hexagonal CuLi2TlS2 (P-6m2, no. 187) by PBEsol => conventional cell volume (6 atoms) 107.4 Å³
trigonal Al2InN3 (P-3m1, no. 164) by PBEsol => cell volume V (Z = 1) 58.19 Å³
monoclinic MoHf3N4 (C2/m, no. 12) by PET-OMat-S (machine-learned potential) => volume of the conventional unit cell (Z = 2) 180.3 Å³, volume per atom 11.27 Å³
cubic SbK3 (Fm-3m) by SevenNet-l3i5 (machine-learned potential) => unit cell volume (Z = 4) 632.0 Å³
Ta3Ru2In3 (P-62m) by LDA => conventional cell volume (Z = 1) 139.9 Å³, volume per atom 17.48 Å³
cubic AlWNb2 (Fm-3m, no. 225) by PBEsol => unit cell volume (16 atoms) 264.6 Å³
SrCoRuO5 (C2/c) by r2SCAN => cell volume (Z = 4) 410.2 Å³
cubic SrSi2 (P4_132, no. 213) by PBE+D3(BJ) => unit cell volume (12 atoms) 271.8 Å³
trigonal In2Al2P3As (P3m1, no. 156) by HSE06 => volume of the conventional unit cell 189.1 Å³, number of formula units Z 1
rock-salt TbTe by PBE => cell volume 236.2 Å³, number of atoms in the cell 8
cubic Co6Pa2C (Fm-3m, no. 225) by r2SCAN => conventional cell volume (36 atoms) 449.3 Å³, volume per atom 12.48 Å³
Zn2TeSe (I-42d) by r2SCAN+rVV10 => cell volume 402.2 Å³, number of formula units Z 4
HfTiO4 (Pc) by PET-OMat-S (machine-learned potential) => unit cell volume 132.3 Å³, number of atoms in the cell 12
monoclinic UY2K2S6 (C2/m, no. 12) by r2SCAN+rVV10 => volume of the unit cell 615.3 Å³, number of formula units Z 2, volume per atom 27.97 Å³
HfPt (Pmma) by HISS => conventional cell volume 73.22 Å³, number of formula units Z 2
tetragonal Sc2Ba3O6 (I4/mmm, no. 139) by r2SCAN+rVV10 => volume of the conventional unit cell (Z = 2) 364.5 Å³, volume per atom 16.57 Å³